Computed values

* SnRu6GdC2 (space group Fm-3m): DFT (r2SCAN) unit cell volume 553.6 Å³, number of formula units Z 4
* ZnAu4Mg2Ge (space group R-3m): DFT (r2SCAN) unit cell volume (hexagonal axes, 24 atoms) 410.9 Å³
* SrNa2GeBr6 (space group R3): DFT (r2SCAN) unit cell volume (hexagonal axes) 950.5 Å³, number of formula units Z 3, volume per atom 31.68 Å³
* A15 AlNb3 (space group Pm-3n): DFT-PBEsol unit cell volume 135.7 Å³, number of atoms in the cell 8
* ZnAuBaGe2 (space group I-4m2): DFT (r2SCAN) unit cell volume 221.5 Å³, number of atoms in the cell 10, volume per atom 22.15 Å³
* AlBiPAs (space group P-4m2): rMS-RPBEl unit cell volume 223.3 Å³, number of atoms in the cell 8, volume per atom 27.91 Å³
* IrPtSi (space group P4/nmm): hybrid DFT (HSE06) unit cell volume 88.78 Å³, number of formula units Z 2
* Al4P2AsSb (space group P-42m): DFT (LDA) unit cell volume (8 atoms) 180.3 Å³
* Sc32MgSr15O64 (space group Fmm2): DFT (r2SCAN) unit cell volume 5596 Å³, number of atoms in the cell 448
* Al3Cd5 (space group P4/mmm): PET-OMat-S (machine-learned potential) unit cell volume (Z = 1) 166.8 Å³
* AlGaBi2Sb4 (space group I-42m): PET-MAD-S 1.6 (machine-learned potential) unit cell volume (16 atoms) 571.2 Å³
* C14H14O2S2 (space group P-1): r2SCAN+rVV10 unit cell volume 309.4 Å³, number of formula units Z 1
* BiO4I (space group Pca2_1): optB88-vdW unit cell volume 362.2 Å³, number of atoms in the cell 24, volume per atom 15.09 Å³
* NiCuF5 (space group C2): r2SCAN+U unit cell volume 304.1 Å³, number of formula units Z 4
* body-centered cubic Ag3PO4: HSEsol unit cell volume 212.6 Å³, number of formula units Z 2
* Cs2SmReN4 (space group P21/m): DFT (r2SCAN) unit cell volume 351.4 Å³, number of formula units Z 2, volume per atom 21.96 Å³
* AlZn3 (space group Pm-3m): DFT (r2SCAN) unit cell volume (4 atoms) 59.42 Å³
* Sn5GeSiC (space group Pm): DFT-PBEsol unit cell volume (8 atoms) 208.0 Å³
* L12 Al3Ta: vdW-DF3-opt1 unit cell volume 63.56 Å³, number of atoms in the cell 4, volume per atom 15.89 Å³
* BiSnAg2Au2 (space group Cmcm): DFT (r2SCAN) unit cell volume 510.4 Å³, number of formula units Z 4
* NbS2BrCl (space group Cm): r2SCAN+D4 unit cell volume (20 atoms) 450.4 Å³, volume per atom 22.52 Å³
* Si2CGe (space group P3m1): DFT-PBEsol unit cell volume (4 atoms) 60.23 Å³
* FeAlO3 (space group R-3): r2SCAN+U unit cell volume (hexagonal axes) 281.4 Å³, number of formula units Z 6
* AgLaO2 (space group R-3m): r2SCAN+rVV10 unit cell volume (hexagonal axes) 230.6 Å³, number of formula units Z 3